Simulation summary

r²SCAN+DMFT at 600 K with no U on the anions, paramagnetic, at long wavelengths predicts that inverse trirutile Cr2WO6 (double counting: following, bands: r2scan, kelvin: 600, wavelength: 633) has a long-wave refractive index by DMFT of 2.60.